First-principles data

When Mg at the Na position (Mg_Na) (11-fold site) in CoNa3O2 (space group #136) (1 in 24) is calculated with PBEsol, the net spin moment of the cell is 15.01 μB and the largest spin moment on one atom is 1.637 μB. We ran PBEsol on Si at the Al position (Si_Al) in Al3Pd2Ce (space group #191) (16.7% Si) (remark: doubtful) and found that its net spin moment of the cell is 0.695 μB. When a neutral Li vacancy (V_Li) in tavorite FeLiSO4F (32-atom cell) is calculated with r²SCAN+rVV10 (remark: doubtful), the net spin moment of the cell is 0.068 μB and the largest spin moment on one atom is 3.709 μB. When Ni at the Mg position (Ni_Mg) in rocksalt magnesium selenide (1 in 27) is calculated with mTASK, the net spin moment of the cell is 1.988 μB and the largest spin moment on one atom is 1.559 μB. We ran r2SCAN on Mn at the Co position (Mn_Co) in Pt3Co (space group #187) (1 in 9) (remark: doubtful) and found that its net spin moment of the cell is 28.98 μB. When P substituting for Te in TeO3 (space group R-3c) (1 in 8) is calculated with r2SCAN, the net spin moment of the cell is 0.999 μB and the largest spin moment on one atom is 0.144 μB.